Calculated properties

| Crystal | Space group | Theory | Result |
|---|---|---|---|
| Sc₁₀Si₃As₃ | P6̄2m, No. 189 | r²SCAN | resistivity × MFP, worst axis 26.1 ×10⁻¹⁶ Ω m² |
| Ti6VIr5 | Cmmm | r²SCAN | resistivity × MFP, worst axis 27.6 ×10⁻¹⁶ Ω m² |
| Y3PdCu2Al3 | P-62m | r²SCAN | resistivity × MFP, worst axis 15.8 ×10⁻¹⁶ Ω m² |
| MoTa₂B₆ | P6/mmm, No. 191 | r²SCAN | resistivity × MFP, worst axis 9.82 ×10⁻¹⁶ Ω m² |
| PtNiLaSb₂ | P4/nmm, No. 129 | r²SCAN | resistivity × MFP, worst axis 32.8 ×10⁻¹⁶ Ω m² |
| In₂Mg₅Sc | Amm2, No. 38 | r²SCAN | resistivity × MFP, worst axis 17.7 ×10⁻¹⁶ Ω m² |
| Ni7Si3 | C2/m | r²SCAN | resistivity × MFP, worst axis 16.3 ×10⁻¹⁶ Ω m² |
| Al₈Mn₄Tb | I4/mmm, No. 139 | r²SCAN | resistivity × MFP, worst axis 35.7 ×10⁻¹⁶ Ω m² |
| Pu₂I₅ | C2/c, No. 15 | r²SCAN+U | resistivity × MFP, worst axis 583 ×10⁻¹⁶ Ω m²; current spin polarisation P 100 % |
| Fe₈TaSc₃ | R3m, No. 160 | r²SCAN | resistivity × MFP, worst axis 27.5 ×10⁻¹⁶ Ω m²; current spin polarisation P 23 % |
| BaRh6Sb4 | P-6m2 | r²SCAN | resistivity × MFP, worst axis 21.4 ×10⁻¹⁶ Ω m² |
| Ca2CuZn3Ga4 | P-4m2 | r²SCAN | resistivity × MFP, worst axis 14.4 ×10⁻¹⁶ Ω m² |
| Pd₈V₂Ge | Immm, No. 71 | r²SCAN | resistivity × MFP, worst axis 41.5 ×10⁻¹⁶ Ω m² |
| OsTiP | P6̄2m, No. 189 | r²SCAN | resistivity × MFP, worst axis 29.6 ×10⁻¹⁶ Ω m² |
| Ga₂InIr₂ | I4/mmm, No. 139 | r²SCAN | resistivity × MFP, worst axis 78.5 ×10⁻¹⁶ Ω m² |
| BiInAu₄Sb₂ | I4/mmm, No. 139 | r²SCAN | resistivity × MFP, worst axis 10.6 ×10⁻¹⁶ Ω m² |
| SnZn₁₁ | I4₁/amd, No. 141 | r²SCAN | resistivity × MFP, worst axis 18.4 ×10⁻¹⁶ Ω m² |
| RhPd4In5 | P4/mmm | r²SCAN | resistivity × MFP, worst axis 13.0 ×10⁻¹⁶ Ω m²; current spin polarisation P 6 % |
| MgVB4 | P6/mmm | r²SCAN | resistivity × MFP, worst axis 33.1 ×10⁻¹⁶ Ω m² |
| GaCu₄La₂Ge₃ | P4̄m2, No. 115 | r²SCAN | resistivity × MFP, worst axis 22.7 ×10⁻¹⁶ Ω m² |
| Al₂Au₄CuSr | R3̄m, No. 166 | r²SCAN | resistivity × MFP, worst axis 36.2 ×10⁻¹⁶ Ω m² |
| InBa₂Si | Amm2, No. 38 | r²SCAN | resistivity × MFP, worst axis 155 ×10⁻¹⁶ Ω m²; current spin polarisation P 4 % |
| Sn₄Ag₃Te₈ | C2/m, No. 12 | r²SCAN+rVV10 | resistivity × MFP, worst axis 26.1 ×10⁻¹⁶ Ω m² |
| Zn₄Pt₂Pd₅ | C2/m, No. 12 | r²SCAN | resistivity × MFP, worst axis 20.0 ×10⁻¹⁶ Ω m² |